Calculated properties

Mg2SnSiP4 [I-4]; PBEsol, with HSE06's band energies; acoustic-phonon resistivity share ρ<sub>ac</sub>/ρ for electrons (nearest 5%) 15 %; electron momentum scattering time 74 fs; μ<sub>e</sub> (best axis, full e–ph matrix elements) 320 cm² V⁻¹ s⁻¹; absolute value of the Seebeck coefficient S at n = 10¹⁸ cm⁻³ (n-type, same model) 350 uV/K; HSE06 electron DOS effective mass 0.51 mₑ; ab-plane electron mobility μ<sub>e</sub> for tetragonal, trigonal or hexagonal symmetry 320 cm² V⁻¹ s⁻¹